ScTi in Pbcm; r²SCAN (remark: The state that began with all its spins parallel has lost its moments, and lies 20 meV per spin above this order in r2SCAN, which is far less than parallel spins do in the model. So its spins don't follow the model, and none of these values can be relied on); Curie-Weiss temperature θ_CW -199 K; magnon band width 473 meV
Ca5Co3O16Si4 in P-1; r2SCAN+U; Curie-Weiss temperature θ_CW 4.7 K
CrF6K2Sn in C2/m; r2SCAN+U; Curie-Weiss temperature θ_CW -4.0 K
C16H20NiO10 in P-1; r2SCAN+rVV10; Curie-Weiss temperature θ_CW -3.2 K